{"formula": "lanthanum nickel antimonide LaNi2Sb2", "sg": "#129", "xc": "r2SCAN", "E_f [eV/atom]": -0.7}
{"formula": "intermetallic CuRu3Al2", "sg": "#164", "xc": "PBEsol", "E_f [eV/atom]": -0.3}